First-principles data

Pt₇AuO₁₆ (space group C2/m)
functional: r²SCAN
remark: the magnetic order is undecided
magnetic moment: 1.00 μB/formula unit

Y2Co3Al9 (space group Cmcm)
functional: r²SCAN
magnetic moment per formula unit: 0.00 μB

VZr₂NbO₈ (space group Cmm2)
functional: PBEsol
remark: another spin order may be lower
total spin moment: 2.00 μB per formula unit

Ga₃BN₄ (space group Cm)
functional: HSE06
net moment: 0.00 μB per formula unit